compound  space group  case  method  result
C7H4N3OTl  #2  -  r²SCAN+rVV10  formation energy 0.07 eV/atom
NbGa2  Pnma  -  r²SCAN  interband ε2 (3 eV) 17; interband ε2 (5 eV) 15
anatase (titanium dioxide)  -  bismuth substituting for titanium (Bi_Ti)  HSE  transition level above valence band (+1/-1) 2.52 eV; transition level below conduction band (+1/-1) 1.15 eV
LiB13C2  #74  for T = 600 K  r²SCAN  cubic forces at classical thermal displacements percent of harmonic 18; four phonon percent of heat carrying phonons scattering 19; tunnelling percent of conductivity 14
potassium difluorophosphate (KPO2F2)  #62  -  r²SCAN  static dielectric constant 5.0
AsS2  C2/m  +2% uniaxial strain along [010]  optPBE-vdW  calculated smallest direct gap 1.345 eV
calcium zinc magnesium oxide CaZnMg2O4  #25  -  GGA-PBEsol  volume 10.5 Å³/atom
tetragonal strontium molybdate  -  -  r²SCAN  quadrupole coupling size (Mo) 2.70 MHz; highest NQR line (Mo) 0.811 MHz; field gradient Vzz (O) 2.48 ×10²¹ V/m²; field gradient's asymmetry (O) 0.41; quadrupole coupling size (O) 1.54 MHz; highest NQR line (O) 0.447 MHz
intermetallic LaRhIn  #12  -  r²SCAN  interband ε2 (3 eV) 11; interband ε2 (5 eV) 8.7
Y5Co5In  Cmcm  -  r²SCAN  field gradient Vzz (In) 13.6 ×10²¹ V/m²; field gradient's asymmetry (In) 0.27; quadrupole coupling size (In) 255 MHz; highest NQR line (In) 42.2 MHz
titanium tantalum boride TiTa3B8  #191  spin-orbit: if heavy  Eliashberg theory (on r²SCAN's linear response, with PBEsol's spin-orbit correction)  coherence length without defects in r2SCAN, with any correction for spin-orbit coupling 233 nm; product of λ and the phonons' mean square energy in r2SCAN, with any correction for spin-orbit coupling 1266 meV²
intermetallic Sc5MgZn6  #71  -  r²SCAN  elastic constant (C44) 71.0 GPa; elastic constant (C55) 27.2 GPa; elastic constant (C66) 73.6 GPa
hafnium manganese nitride Hf4MnN2  #63  -  r²SCAN + SOC  orbital moments (spins along c, Mn) -0.033 μB
Fe3Co  P4/mmm  -  r²SCAN  permittivity at 633 nm (ε1) -0.72; permittivity at 633 nm (ε2) 19
intermetallic CaLa  #59  -  r²SCAN  states at the Fermi level per eV per atom of its element (Ca 3d) 0.37; states at the Fermi level per eV per atom of its element (La 5d) 0.98; states at the Fermi level per eV per atom of its element (La 4f) 0.074
cesium rubidium vanadium bromide Cs3Rb3VBr8  #166  -  r²SCAN+U+rVV10  mean electron effective mass 0.48 m_e